Calculations on Sm on Lu's site in Fr3Lu(PO4)2 [P-3m1] (in the growth that favours it most) with r2SCAN with HSE06 band edges (remark: Its formation energy is below zero at every Fermi level, so either the crystal takes up this defect in bulk, or a competing phase that would limit it isn't listed) yield a formation energy E_f of the defect with charge 0 for a Fermi level at the top of the valence band of -0.16 eV.

With r2SCAN with HSE06 band edges, we obtain for Zr on Cu's site in CuInZrSe3 [Cmcm] (in the growth that favours it most) (remark: further charges may be stable) a formation energy E_f of the defect with charge +3 for a Fermi level at the top of the valence band of 0.13 eV, a formation energy E_f of the defect with charge +2 for a Fermi level at the top of the valence band of 0.69 eV, a formation energy E_f of the defect with charge +1 for a Fermi level at the top of the valence band of 1.36 eV and a formation energy E_f of the defect with charge 0 for a Fermi level at the top of the valence band of 2.15 eV.

With r2SCAN with HSE06 band edges, we obtain for silicon on the gallium site in GaCd₂AgS₄ [Pmn2₁, No. 31] (in the growth that favours it most) (remark: further charges may be stable) a formation energy E_f of the defect with charge +1 for a Fermi level at the top of the valence band of -0.99 eV and a formation energy E_f of the defect with charge 0 for a Fermi level at the top of the valence band of 1.20 eV.

With r2SCAN+rVV10 with HSE06 band edges, we obtain for a tellurium interstitial in ordered ZnTe₀.₅Se₀.₅ [R3m, No. 160] (in the growth that favours it most) a formation energy E_f of the defect with charge +2 for a Fermi level at the top of the valence band of 2.76 eV and a formation energy E_f of the defect with charge +1 for a Fermi level at the top of the valence band of 2.44 eV.

Calculations on interstitial hydrogen in zircon-type scandium orthophosphate [I4₁/amd, No. 141] (in the growth that favours it most) with r2SCAN with HSE06 band edges yield a formation energy E_f of the defect with charge +1 for a Fermi level at the top of the valence band of -1.71 eV and a formation energy E_f of the defect with charge -1 for a Fermi level at the top of the valence band of 7.90 eV.

With r2SCAN with HSE06 band edges, we obtain for interstitial lithium in magnesium metaphosphate (MgP₂O₆) [C2/c, No. 15] (in the growth that favours it most) (remark: further charges may be stable) a formation energy E_f of the defect with charge +1 for a Fermi level at the top of the valence band of -3.07 eV.

Calculations on a zinc interstitial in LiNbO3-type zinc metastannate (in the growth that favours it most) with r2SCAN with HSE06 band edges (remark: further charges may be stable) yield a formation energy E_f of the defect with charge +2 for a Fermi level at the top of the valence band of -3.76 eV and a formation energy E_f of the defect with charge 0 for a Fermi level at the top of the valence band of 2.46 eV.

With r2SCAN with HSE06 band edges, we obtain for interstitial Pd in wurtzite AlN [P63mc] (in the growth that favours it most) a formation energy E_f of the defect with charge -3 for a Fermi level at the top of the valence band of 24.87 eV.